Simulation summary

Compound & Symmetry & Theory & Calculated E$_{g}$^dir [eV] \\
\hline
monoclinic Ca$_{2}$GdRuO$_{6}$ & Pc & HSE06 & 2.89 \\